Q: What does r2SCAN+rVV10 give for Ag4 S6 Sn1 Ti1 (P3, no. 143)?
A: The volume of the unit cell (12 atoms) is 244.9 Å³.

Q: What does PET-MAD-S 1.6+D3(BJ) (machine-learned potential) give for As1 Cl4 Sb3 Te4 (Cm, no. 8)?
A: The volume of the unit cell (24 atoms) is 764.4 Å³.